Calculated properties

## ThNBr (space group P4/nmm)
LDA results
remark: doubtful
mh* (harmonic average over directions): 1.015 m_e